First-principles data

formula  space group  system  theory  real part of the film's complex refractive index at 365 nm  film extinction coefficient at 365 nm
AsRh$_4$Sc$_3$Te$_3$Ti  P$\bar{4}$2m, No. 111  gap: HSE06, wavelength: 365, period: 100, width: 30, height: 150  r²SCAN with the gap of HSE06, with independent particles  3.72  2.46
Cu$_2$InZr  Fm$\bar{3}$m, No. 225  gap: HSE06, wavelength: 365, period: 100, width: 30, height: 150  PBEsol, with independent particles  3.44  2.27